Calculated properties

LiNpSeS in R3m
functional: r²SCAN
m(Np): 3.67 Bohr magnetons
m(Se): -0.04 Bohr magnetons
m(S): -0.03 Bohr magnetons

VFe6Co in P4/mmm
functional: r²SCAN
m(V): -1.73 Bohr magnetons
m(Co): 1.98 Bohr magnetons

Fe6PdPt3 in P2_1/m, #11
functional: r²SCAN
m(Pd): 0.35 Bohr magnetons

La2NpRb3Te6 in C2/m, #12
functional: r2SCAN+rVV10
m(Np): 3.86 Bohr magnetons